Computed values

According to r2SCAN+rVV10, β-GaBr2 has a volume per atom of 30.8 A^3/atom.
At the r2SCAN+rVV10 level, Nb2SeS3 (space group P3m1) shows a volume per atom of 20.2 A^3/atom.